Simulation summary

[PET-MAD-S 1.6 (machine-learned potential)] NaLiSe [P42/mmc]: frequency of the lowest Γ-point optical mode (negative values denote imaginary frequencies) = 74.36 cm⁻¹
[SOGGA11] niobia [C2/m], uniaxially strained by -0.8% along [100] (remark: doubtful: it relaxed to a cell whose proportions differ from the given one's by over 8%): frequency of the lowest Γ-point optical mode (negative values denote imaginary frequencies) = 108.3 cm⁻¹, orientationally averaged electronic relative permittivity εr,∞ = 3.956, n_avg (long-wavelength limit, mean over directions) = 1.989 [measured: unstrained Nb2O5 (B, C2/c): refractive index = 2.64 (at 632.8 nm)]
[PET-OMat-S (machine-learned potential)] K6H4IBr [C2/m]: frequency of the lowest Γ-point optical mode (negative values denote imaginary frequencies) = 43.44 cm⁻¹
[PET-OMAD-S (machine-learned potential)] In2BiSbTe4 [P2/m]: frequency of the lowest Γ-point optical mode (negative values denote imaginary frequencies) = 37.29 cm⁻¹
[SevenNet-0 (machine-learned potential)] Ca3InO [Pm-3m]: frequency of the lowest Γ-point optical mode (negative values denote imaginary frequencies) = 92.13 cm⁻¹
[SG4] Cu2TiAs2 [P-3m1], on the lattice of Cu2HfAs2: frequency of the lowest Γ-point optical mode (negative values denote imaginary frequencies) = 84.98 cm⁻¹
[PBEsol+D3(BJ)] BaZnOS [P63mc]: frequency of the lowest Γ-point optical mode (negative values denote imaginary frequencies) = 58.83 cm⁻¹
[DFT (PBEsol)] Pb2CoZnO2Se2 [P3m1] (remark: not the ground state): frequency of the lowest Γ-point optical mode (negative values denote imaginary frequencies) = 33.68 cm⁻¹